First-principles data

Within DFT (LDA), WMoSe4 (space group P-6m2) is found to have a unit cell volume (6 atoms) of 117.4 Å³ and a volume per atom of 19.56 Å³.
Within DFT (LDA), ZrIn2 (space group Fddd) is found to have a unit-cell volume (24 atoms) of 523.2 Å³ and a volume per atom of 21.80 Å³.
TbAl2Si2 (space group P-3m1) was studied in DFT-r2SCAN, where its cell volume V equals 100.2 Å³ and its number of formula units Z equals 1.
MoSi2-type Ti2Pd (space group I4/mmm) was studied in r2SCAN+rVV10, where its cell volume (6 atoms) equals 94.62 Å³.
K2B12H12 (space group Fm-3) was studied in DFT-r2SCAN, where its unit cell volume equals 1174 Å³, its number of formula units Z equals 4 and its volume per atom equals 11.29 Å³.
Within DFT-r2SCAN, SrZn2O3 (space group Pmn21) is found to have a conventional cell volume (12 atoms) of 165.5 Å³.
Within rMS-RPBEl, TiZn (space group P4/nmm) is found to have a conventional cell volume (4 atoms) of 62.59 Å³.
Within DFT-r2SCAN, Mg3Zn3SSe2Te3 (space group Pm) is found to have a conventional cell volume of 323.8 Å³, a number of atoms in the cell of 12 and a volume per atom of 26.99 Å³.
Within DFT-r2SCAN, NaPS3 (space group Immm) is found to have a unit cell volume of 496.7 Å³ and a number of formula units Z of 4.
LiMn6O12 (space group P2/m) was studied in DFT-HSE06, where its cell volume (Z = 1) equals 172.5 Å³ and its volume per atom equals 9.080 Å³.
Within DFT-r2SCAN, famatinite Cu3SbS4 (space group I-42m) is found to have a unit cell volume of 309.8 Å³ and a number of atoms in the cell of 16.
SrCuSi (space group P-6m2) was studied in OFR2, where its unit cell volume (3 atoms) equals 66.48 Å³.
ZrGeTe (space group P4/nmm) was studied in DFT-PBE, where its unit cell volume (Z = 2) equals 132.0 Å³ and its volume per atom equals 22.00 Å³.
Ti6RuTeSe (space group P-62c) was studied in DFT-PBEsol, where its cell volume V equals 297.3 Å³ and its number of atoms in the cell equals 18.
Within rVV10, C5H5ClIN (space group P21/m) is found to have a unit cell volume (Z = 2) of 360.3 Å³.
InGa2P3 (space group Cm) was studied in DFT-PBEsol, where its unit cell volume (Z = 4) equals 522.1 Å³.
Within optB86b-vdW, Ga4SnS7 (space group Pc) is found to have a volume of the unit cell of 554.9 Å³ and a number of atoms in the cell of 24.
Within r2SCAN0, K2HfO3 (space group Pmc21) is found to have a unit-cell volume of 466.1 Å³, a number of atoms in the cell of 24 and a volume per atom of 19.42 Å³.
Within DFT-PBEsol, Zr2GaB (space group R-3m) is found to have a volume of the conventional unit cell (hexagonal axes, Z = 3) of 206.3 Å³ and a volume per atom of 17.19 Å³.
Rb2YAuCl6 (space group Fm-3m) was studied in PET-MAD-S 1.6 (machine-learned potential), where its unit cell volume equals 1220 Å³ and its number of atoms in the cell equals 40.
Mg2SrUO6 (space group R-3) was studied in MACE-MPA-0 (machine-learned potential), where its conventional cell volume (hexagonal axes) equals 429.2 Å³ and its number of formula units Z equals 3.
Within MACE-MPA-0 (machine-learned potential), SrPbSn2O6 (space group I-42m) is found to have a unit-cell volume (Z = 2) of 276.6 Å³.
Co15Sn(CO3)16 (space group R-3) was studied in r2SCAN+U, where its conventional cell volume (hexagonal axes, 240 atoms) equals 2311 Å³.
Within DFT (LDA), Zr2Si (space group I4/mcm) is found to have a unit cell volume (Z = 4) of 220.6 Å³.